Computed values

Within DFT (r2SCAN), HfCoZn in Cmcm is found to have a unit cell volume of 177.7 Å³ and a number of atoms in the cell of 12.

Within hybrid DFT (HSE06), LaPdAs in F-43m is found to have a unit cell volume (Z = 4) of 286.1 Å³.

Within DFT (PBEsol), L12 TiPd3 in Pm-3m is found to have a unit cell volume (Z = 1) of 57.78 Å³ and a volume per atom of 14.44 Å³.

Within Stillinger-Weber (force field), ordered Hg0.75Zn0.25S in I-42m is found to have a unit cell volume (16 atoms) of 379.6 Å³.

Within DFT (PBEsol), MgFe2Pd9 in P4/mmm is found to have a unit cell volume of 171.3 Å³ and a number of formula units Z of 1.

Within DFT (PBEsol), In4Bi3Sb in P-43m is found to have a unit cell volume (Z = 1) of 296.8 Å³.

Within DFT (r2SCAN), Sc4GeSe3 in Fmmm is found to have a unit cell volume of 660.2 Å³ and a number of atoms in the cell of 32.

Within DFT (PBEsol), Ba2AuAlO4 in P4/mmm is found to have a unit cell volume (Z = 1) of 122.3 Å³ and a volume per atom of 15.29 Å³.

Within DFT (PBEsol), Ce2CuS4 in I4/mmm is found to have a unit cell volume (14 atoms) of 281.0 Å³.

La2Ga2In2O in I4/mmm was studied in SevenNet-l3i5 (machine-learned potential), where its unit cell volume equals 342.9 Å³ and its number of formula units Z equals 2.

Within PET-OMat-S (machine-learned potential), KYS2 in P-3m1 is found to have a unit cell volume of 106.3 Å³ and a number of formula units Z of 1.

Within DFT (r2SCAN), Y2TiN3 in I4/mmm is found to have a unit cell volume (12 atoms) of 155.6 Å³ and a volume per atom of 12.97 Å³.

Co2Mn7N9 in C2/m was studied in DFT (r2SCAN), where its unit cell volume (36 atoms) equals 318.2 Å³.

Within DFT (PBEsol), Ga2I3 in P21/c is found to have a unit cell volume (Z = 4) of 726.0 Å³.

ScAgTiS4 in Imma was studied in DFT (r2SCAN), where its unit cell volume (Z = 4) equals 578.0 Å³.

ordered CdAl0.75Ga0.25AsS in R3m was studied in hybrid DFT (HSE06), where its unit cell volume (hexagonal axes, 48 atoms) equals 1151 Å³ and its volume per atom equals 23.97 Å³.